First-principles data

* Ni₃In in which antimony replaces 3 of 6 indium atoms: r²SCAN volume change on forming from the elements -17.2 %, heat of formation -0.0886 eV/atom, energy above competing phases 0.031 eV/atom
* triclinic Ba₇Ag(BO₃)₆ in P1̄, triclinic: r²SCAN vibrational entropy (50 K) 90 J/(mol K), vibrational entropy (100 K) 253 J/(mol K), vibrational entropy (200 K) 528 J/(mol K), vibrational entropy (298 K) 739 J/(mol K), vibrational entropy (600 K) 1184 J/(mol K), vibrational entropy (1000 K) 1558 J/(mol K)
* tetragonal NbCo₄Al₃ in I4/mmm, tetragonal: PBEsol+DMFT electronic heat capacity coefficient γ 37.728 mJ/(mol K²)
* Ti3Pd4In2 in P-3m1, (10-10) surface, 3.8 Å film: PBEsol+DMFT electronic heat capacity coefficient γ 70.128 mJ/(mol K²)
* Ag₉In₄ with 4/36 substitution of Ag atoms by Zn and 3/16 substitution of In atoms by Sb: r²SCAN (remark: it fails the test of stability) volume change on forming from the elements -5.59 %, heat of formation -0.0112 eV/atom, energy above competing phases 0.057 eV/atom
* hexagonal FeNiSi in P6₃/mmc, hexagonal: PBEsol+DMFT electronic heat capacity coefficient γ 29.517 mJ/(mol K²)
* PrOs2 in Fd-3m: r²SCAN (remark: 4f levels left out) energy above hull 41 meV/atom, states at Fermi level 1.14 per eV per atom, unenhanced Sommerfeld coefficient 8.10 mJ/(mol K²), density 15.18 g/cm³, formation energy with spin-orbit coupling -0.087 eV/atom
* AcMg2In2 in I4/mmm: r²SCAN energy above hull 0.0 meV/atom, cohesive energy 2.82 eV/atom, states at Fermi level 0.32 per eV per atom, unenhanced Sommerfeld coefficient 3.75 mJ/(mol K²), density 6.00 g/cm³, formation energy with spin-orbit coupling -0.470 eV/atom
* tetragonal HfRhIn₅ in P4/mmm, tetragonal: PBEsol+DMFT electronic heat capacity coefficient γ 6.909 mJ/(mol K²)
* FeRh₂Al₈, film with its surfaces parallel to the (001) planes, ~11 Å thick, indexed on the ordered crystal's axes, outermost Al replaced by In: PBEsol+DMFT electronic heat capacity coefficient γ 15.18 mJ/(mol K²)
* rhombohedral GeP (germanium monophosphide) in R3m, rhombohedral: r²SCAN+rVV10 vibrational entropy (50 K) 6.2 J/(mol K), vibrational entropy (100 K) 17.4 J/(mol K), vibrational entropy (200 K) 38.6 J/(mol K), vibrational entropy (298 K) 54.8 J/(mol K), vibrational entropy (600 K) 87.2 J/(mol K), vibrational entropy (1000 K) 112.2 J/(mol K); vs experimental value: GeP (C2/m): standard entropy 63 J/(mol K) (298.15 K)
* tetragonal TiTaMn₂Rh₂Al₂ in P4̄m2, tetragonal: r²SCAN energy above hull 83 meV/atom, cohesive energy 5.23 eV/atom, states at Fermi level 0.05 per eV per atom, unenhanced Sommerfeld coefficient 0.88 mJ/(mol K²), density 9.07 g/cm³, formation energy with spin-orbit coupling -0.587 eV/atom
* Mo3Si4 in I4/mmm: r²SCAN, quasi-harmonic to first order, at constant pressure, with the electrons' part, if any heat capacity at constant pressure at 300 K by r2SCAN 152.6 J/(mol K)
* tetragonal SrLaPt in P4/mmm, tetragonal: r²SCAN energy above hull 14 meV/atom, cohesive energy 4.65 eV/atom, states at Fermi level 0.69 per eV per atom, unenhanced Sommerfeld coefficient 4.86 mJ/(mol K²), density 6.54 g/cm³, formation energy with spin-orbit coupling -0.808 eV/atom
* cubic Y₄Rh₇Sb₆ in Im3̄m, cubic: r²SCAN energy above hull 0.0 meV/atom, cohesive energy 5.07 eV/atom, states at Fermi level 0.47 per eV per atom, unenhanced Sommerfeld coefficient 18.7 mJ/(mol K²), density 8.97 g/cm³, formation energy with spin-orbit coupling -0.954 eV/atom
* orthorhombic Co₅Ge in Cmmm, orthorhombic: PBEsol+DMFT electronic heat capacity coefficient γ 57.132 mJ/(mol K²)